[r2SCAN meta-GGA] MgMn3AuSn (R3m, rhombohedral) (remark: not the ground state; doubtful: the cell and its end members may not have kept one structure): alloy formation enthalpy from the F-43m parent compounds MgMn4Sn and MgAu4Sn = 117.5 meV atom⁻¹